Computed values

BLYP run on SnBaS2 [P21/c] (remark: it relaxed far from the starting structure) finished: volume of the conventional unit cell (16 atoms) = 538.7 Å³, volume per atom = 33.67 Å³
PET-OMAD-S (machine-learned potential) run on Pd4V3Ta [Amm2] finished: cell volume V (Z = 2) = 230.8 Å³
r²SCAN+rVV10 run on Gd2O2IBr [P4mm] finished: volume of the conventional unit cell = 133.7 Å³, number of atoms in the cell = 6
r2SCAN run on InY3C2 [Pmmn] finished: volume of the unit cell (24 atoms) = 509.3 Å³